Computed values

r2SCAN meta-GGA run on Au2Ru2La5 (Cmce) finished: ΔE_hull = 30 meV/atom, E_coh per atom = 4.88 eV per atom, N(EF) = 0.52 per eV per atom, γ_band = 10.98 mJ/(mol K²), crystal density = 8.89 g/cm^3, ΔEf with SOC = -0.544 eV per atom
r²SCAN+U run on MnAc2LiO6 (Fm-3m) finished: ΔE_hull = 48 meV/atom, N(EF) = 0.62 per eV per atom, γ_band = 14.6 mJ/(mol K²), crystal density = 8.53 g/cm^3, ΔEf with SOC = -2.856 eV per atom
r2SCAN meta-GGA run on ordered LaMg0.8Zn0.2 (P4/mmm) finished: ΔE_hull = 2 meV/atom, E_coh per atom = 2.96 eV per atom, N(EF) = 0.87 per eV per atom, γ_band = 4.08 mJ/(mol K²), crystal density = 4.67 g/cm^3
r2SCAN meta-GGA run on RuCoGd (Imma) finished: ΔE_hull = 0.0 meV/atom, E_coh per atom = 5.22 eV per atom, N(EF) = 0.92 per eV per atom, γ_band = 6.51 mJ/(mol K²), crystal density = 10.36 g/cm^3
r2SCAN meta-GGA run on Au4Sr3Si4 (Immm) finished: ΔE_hull = 21 meV/atom, E_coh per atom = 4.06 eV per atom, N(EF) = 0.43 per eV per atom, γ_band = 11.0 mJ/(mol K²), crystal density = 7.89 g/cm^3, ΔEf with SOC = -0.654 eV per atom
r2SCAN meta-GGA run on GaZnPr (P63/mmc) finished: ΔE_hull = 17 meV/atom, N(EF) = 0.38 per eV per atom, γ_band = 2.73 mJ/(mol K²), crystal density = 6.81 g/cm^3
r2SCAN meta-GGA run on TaLiH4 (P4/mmm) finished: ΔE_hull = 0.0 meV/atom, E_coh per atom = 3.42 eV per atom, N(EF) = 0.06 per eV per atom, γ_band = 0.78 mJ/(mol K²), crystal density = 7.11 g/cm^3, ΔEf with SOC = -0.276 eV per atom
r2SCAN meta-GGA run on Cu3Ni9Ta4 (Pmm2) finished: ΔE_hull = 24 meV/atom, E_coh per atom = 5.58 eV per atom, N(EF) = 0.45 per eV per atom, γ_band = 17.0 mJ/(mol K²), crystal density = 12.24 g/cm^3, ΔEf with SOC = -0.248 eV per atom
r2SCAN meta-GGA run on GaPd2Pr (Pnma) finished: ΔE_hull = 0.0 meV/atom, N(EF) = 0.46 per eV per atom, γ_band = 4.36 mJ/(mol K²), crystal density = 9.05 g/cm^3
r2SCAN meta-GGA run on CuLi2K3F9 (P-3m1) finished: ΔE_hull = 28 meV/atom, E_coh per atom = 3.73 eV per atom, N(EF) = 0.65 per eV per atom, γ_band = 22.9 mJ/(mol K²), crystal density = 3.27 g/cm^3
r2SCAN meta-GGA run on WTi (P21/m) finished: ΔE_hull = 90 meV/atom, E_coh per atom = 6.29 eV per atom, N(EF) = 1.30 per eV per atom, γ_band = 6.12 mJ/(mol K²), crystal density = 11.93 g/cm^3, ΔEf with SOC = 0.046 eV per atom
r2SCAN meta-GGA run on Zn11Sr3 (Immm) finished: ΔE_hull = 42 meV/atom, E_coh per atom = 1.75 eV per atom, N(EF) = 0.37 per eV per atom, γ_band = 12.3 mJ/(mol K²), crystal density = 5.90 g/cm^3
r²SCAN+rVV10 run on Bi4PdRh3Sr2 (P-4m2) finished: ΔE_hull = 32 meV/atom, E_coh per atom = 4.10 eV per atom, N(EF) = 0.58 per eV per atom, γ_band = 13.6 mJ/(mol K²), crystal density = 9.82 g/cm^3, ΔEf with SOC = -0.455 eV per atom
r2SCAN meta-GGA run on Cu2La3SrO8 (Amm2) finished: ΔE_hull = 9 meV/atom, E_coh per atom = 5.83 eV per atom, N(EF) = 0.06 per eV per atom, γ_band = 2.0 mJ/(mol K²), crystal density = 6.77 g/cm^3
r2SCAN meta-GGA run on VHf5N6 (C2/m) finished: ΔE_hull = 35 meV/atom, E_coh per atom = 7.22 eV per atom, N(EF) = 0.34 per eV per atom, γ_band = 9.6 mJ/(mol K²), crystal density = 12.57 g/cm^3, ΔEf with SOC = -1.784 eV per atom
r2SCAN meta-GGA run on Sc3Zr3FeTe2 (P-62m) finished: ΔE_hull = 95 meV/atom, E_coh per atom = 4.81 eV per atom, N(EF) = 0.72 per eV per atom, γ_band = 15.21 mJ/(mol K²), crystal density = 6.24 g/cm^3, ΔEf with SOC = -0.543 eV per atom
r2SCAN meta-GGA run on Ag2Au9Ga (P4/mmm) finished: ΔE_hull = 31 meV/atom, E_coh per atom = 3.33 eV per atom, N(EF) = 0.28 per eV per atom, γ_band = 7.9 mJ/(mol K²), crystal density = 16.44 g/cm^3, ΔEf with SOC = -0.049 eV per atom
r2SCAN meta-GGA run on Y2Cu2In (P4/mbm) finished: ΔE_hull = 0.0 meV/atom, E_coh per atom = 4.12 eV per atom, N(EF) = 0.80 per eV per atom, γ_band = 9.45 mJ/(mol K²), crystal density = 6.61 g/cm^3
r2SCAN meta-GGA run on CoTa4C2 (Cmcm) finished: ΔE_hull = 45 meV/atom, E_coh per atom = 7.95 eV per atom, N(EF) = 0.52 per eV per atom, γ_band = 8.61 mJ/(mol K²), crystal density = 14.49 g/cm^3, ΔEf with SOC = -0.558 eV per atom
r2SCAN meta-GGA run on Pt4HfCa2Ge3 (P-4m2) finished: ΔE_hull = 80 meV/atom, E_coh per atom = 5.41 eV per atom, N(EF) = 0.54 per eV per atom, γ_band = 12.8 mJ/(mol K²), crystal density = 10.9 g/cm^3, ΔEf with SOC = -0.901 eV per atom
r2SCAN meta-GGA run on Ag4Mg6Ca (P-6m2) finished: ΔE_hull = 43 meV/atom, E_coh per atom = 2.32 eV per atom, N(EF) = 0.43 per eV per atom, γ_band = 11.1 mJ/(mol K²), crystal density = 4.33 g/cm^3
r2SCAN meta-GGA run on Al5Pd4Rh (P4/mmm) finished: ΔE_hull = 38 meV/atom, E_coh per atom = 4.92 eV per atom, N(EF) = 0.34 per eV per atom, γ_band = 8.1 mJ/(mol K²), crystal density = 7.87 g/cm^3
r2SCAN meta-GGA run on ZnPt2CaSi (P4/nmm) finished: ΔE_hull = 0.0 meV/atom, E_coh per atom = 4.87 eV per atom, N(EF) = 0.41 per eV per atom, γ_band = 4.85 mJ/(mol K²), crystal density = 9.76 g/cm^3, ΔEf with SOC = -0.924 eV per atom
r2SCAN meta-GGA run on Pd4Ni5 (I4/mmm) finished: ΔE_hull = 31 meV/atom, E_coh per atom = 4.39 eV per atom, N(EF) = 1.12 per eV per atom, γ_band = 23.85 mJ/(mol K²), crystal density = 10.49 g/cm^3
r2SCAN meta-GGA run on InPt2Dy (P63/mmc) (remark: 4f levels left out) finished: ΔE_hull = 0.0 meV/atom, N(EF) = 0.53 per eV per atom, γ_band = 4.96 mJ/(mol K²), crystal density = 13.81 g/cm^3, ΔEf with SOC = -1.071 eV per atom
r2SCAN meta-GGA run on CaGa6Al2 (Immm) finished: ΔE_hull = 105 meV/atom, E_coh per atom = 3.05 eV per atom, N(EF) = 0.28 per eV per atom, γ_band = 6.03 mJ/(mol K²), crystal density = 4.85 g/cm^3
r2SCAN meta-GGA run on CrMnAs (F-43m) finished: ΔE_hull = 143 meV/atom, E_coh per atom = 3.38 eV per atom, N(EF) = 0.42 per eV per atom, γ_band = 2.94 mJ/(mol K²), crystal density = 6.13 g/cm^3
r2SCAN meta-GGA run on Sc2GeC (P63/mmc) finished: ΔE_hull = 26 meV/atom, E_coh per atom = 5.64 eV per atom, N(EF) = 0.17 per eV per atom, γ_band = 1.60 mJ/(mol K²), crystal density = 4.35 g/cm^3
r2SCAN meta-GGA run on CaLaB12 (Fm-3m) finished: ΔE_hull = 1 meV/atom, E_coh per atom = 6.29 eV per atom, N(EF) = 0.07 per eV per atom, γ_band = 2.4 mJ/(mol K²), crystal density = 3.60 g/cm^3
r2SCAN meta-GGA run on TaNb6Ru (I4/mmm) finished: ΔE_hull = 29 meV/atom, E_coh per atom = 6.73 eV per atom, N(EF) = 0.80 per eV per atom, γ_band = 14.96 mJ/(mol K²), crystal density = 10.05 g/cm^3, ΔEf with SOC = -0.127 eV per atom
r2SCAN meta-GGA run on Ca11Ba (P6/mmm) finished: ΔE_hull = 29 meV/atom, E_coh per atom = 2.05 eV per atom, N(EF) = 1.16 per eV per atom, γ_band = 32.8 mJ/(mol K²), crystal density = 1.76 g/cm^3
r2SCAN meta-GGA run on Ca3PtAl3Sn2 (P-62m) finished: ΔE_hull = 82 meV/atom, E_coh per atom = 3.98 eV per atom, N(EF) = 0.30 per eV per atom, γ_band = 6.39 mJ/(mol K²), crystal density = 5.20 g/cm^3, ΔEf with SOC = -0.730 eV per atom